Simulation summary

Crystal & Symmetry & Theory & Result \\
\hline
WOs3B4 & P-6m2 & DFT-r2SCAN & unit cell volume (Z = 1) 84.24 Å³ \\
tetragonal PdTiZr & I4mm & DFT-PBEsol & volume of the unit cell (Z = 2) 104.9 Å³ \\
orthorhombic C₃GeSi & Imm2 & DFT-r2SCAN & volume of the unit cell (Z = 4) 199.1 Å³ \\
α-LiNbO₆W & - & DFT-r2SCAN & cell volume V 203.4 Å³; number of formula units Z 2 \\
cubic Br₃CoLa₃ & Pm3̄m & PET-OMat-S (machine-learned potential) & cell volume (7 atoms) 218.8 Å³ \\
trigonal Al₂C₄Ta₃Ti₃ & P3̄m1 & PET-MAD-S 1.6 (machine-learned potential) & conventional cell volume 155.3 Å³; number of atoms in the cell 12; volume per atom 12.94 Å³ \\
orthorhombic Mo₃Nb₂O₁₄ & Imm2 & r²SCAN+rVV10 & volume of the unit cell 503.1 Å³; number of formula units Z 2 \\
trigonal ordered Ge₀.₂₅Si₀.₇₅ & P3m1 & DFT-PBE & cell volume (4 atoms) 84.52 Å³; volume per atom 21.13 Å³ \\
CsTl2V3F12 & R-3m & r²SCAN+U & unit cell volume (hexagonal axes, 54 atoms) 921.8 Å³; volume per atom 17.07 Å³ \\
tetragonal ordered Mo₂.₅W₀.₅Ru₂ & P4/mmm & DFT-r2SCAN & cell volume (10 atoms) 150.3 Å³ \\
rhombohedral Ag₂Au₅ & R3̄m & PET-OMAD-S (machine-learned potential) & unit cell volume (hexagonal axes) 353.5 Å³; number of formula units Z 3; volume per atom 16.83 Å³ \\
SrRhZn & P-6m2 & DFT-PBEsol & volume of the unit cell 66.97 Å³; number of formula units Z 1 \\
orthorhombic In₃Sn₂ & Immm & DFT-r2SCAN & unit cell volume 268.8 Å³; number of atoms in the cell 10 \\
BaCa4Mg5 & P4/mmm & DFT-r2SCAN & cell volume 332.4 Å³; number of formula units Z 1 \\
orthorhombic AlF₄Ga₂InO₄ & Amm2 & DFT-PBEsol & cell volume V 290.7 Å³; number of atoms in the cell 24; volume per atom 12.11 Å³ \\
Y2InN3 & P-3m1 & optB88-vdW & unit cell volume (6 atoms) 85.32 Å³ \\